At the the learned potential PET-MAD, at its own relaxed structure and not DFT's level, GaBAs2 (I-42d, tetragonal) shows a V0 (MLIP-relaxed structure) of 17.63 Å³/atom, an E_f (MLIP energies, MLIP-relaxed geometries) of -0.174 eV per atom and a formation energy with respect to competing phases, with relaxations and energies from the same ML interatomic potential of 107 meV/atom.
According to r2SCAN, NaRb2SbF6 (Fm-3m, cubic) has a ΔEf of -2.8 eV per atom.
According to r2SCAN+D4, zinc silicon nitride (R3m, rhombohedral) (-1.5% biaxial strain in the (0001) plane) has a volume of 10 Å³/atom.
At the r2SCAN level, TaHfC (P3m1, trigonal) (on the lattice of HfMoC) shows a bulk resistivity × MFP, basal plane of 8.416 10⁻¹⁶ Ω m² and a ρλ along the c-axis of 8.661 10⁻¹⁶ Ω m².